First-principles data

[HSE06 hybrid DFT] m-ZrO2, Mg_{Zr}–Ta_{Zr} center (remark: shallow levels aren't counted): lowest stable charge = -2 e